DFT results

RbNaCoMnSe₃ (P2₁/c, #14) / r²SCAN / unit-cell volume (28 atoms) 731.6 Å³ / volume per atom 26.13 Å³
PdNiBi (P-62m, #189) / r2SCAN+rVV10 / unit-cell volume 156.6 Å³ / number of atoms in the cell 9